First-principles data

- ordered Cd0.5Hg0.5S in P3m1, No. 156: DFT-PBEsol (remark: doubtful) basal-plane linear expansion coefficient α⊥ at 300 K 2.526 ppm/°C